compound, symmetry, system, method, remark, result
Cu2GaTeSe2, "Cc, No. 9", -, HSE06, -, computed electronic band gap Eg with SOC included 0.00 eV
TiFeNiZn, "F-43m, No. 216", cell parameters taken from TiFeNiAl, HSE06, doubtful, net spin moment 0.00 Bohr magnetons per atom
Ge3As2Te6, "R3m, No. 160", -, HSE06+SOC, -, undoped thermopower at 600 K with ∇T along a 37 uV/K
MnInSn, I4mm, -, HSE06, -, net spin moment 1.40 Bohr magnetons per atom
C6H5FN2S2, "P21/c, No. 14", -, LDA, doubtful, me* 2.69 m₀
ScZrSnC, "P-6m2, No. 187", "Sc_Zr^{×} defect, 32 atoms per supercell", r2SCAN, -, average outward movement of the atoms coordinating the defect site 0.017 angstrom; largest host-atom relaxation distance 0.024 angstrom
CaTi2O5, Pbam, "Al on Ti's site, site 4e at 0 0 0.24", r2SCAN with HSE06 band edges, further charges may be stable, ε(0/1-) − Ev 1.10 eV; Ec − ε(0/1-) 3.19 eV
MgZn3O4, Cmmm, "Sn substituting for Zn (site 2 of 2), 1 in 12", PET-OMat-S (machine-learned potential), -, energy of substitution 2.24 eV
FeIrPt6, "I4/mmm, No. 139", -1% biaxial strain parallel to (001), PBEsol, -, lattice strain Δd/d0 of the (001) planes 1.125 %
RbTl3Mn2Cl9, "P-3m1, No. 164", -, r2SCAN, -, TC 196 K; TMF 445 K; Curie–Weiss temperature 445 K; magnon band width 83 meV
Ca4Ta2O9, "P-3c1, No. 165", -, r2SCAN, -, "absolute ratio of negative- to positive-Grüneisen mode contributions to thermal expansion at 300 K, calculated with r²SCAN 1 %; αV/3 at 300 K (r2SCAN, full QHA) 8.3 10⁻⁶/K"
NiPd2Sn6, "P21/c, No. 14", -, r2SCAN, -, worst-axis resistivity scaling figure of merit ρ0 × λ 22.1 ×10⁻¹⁶ Ω m²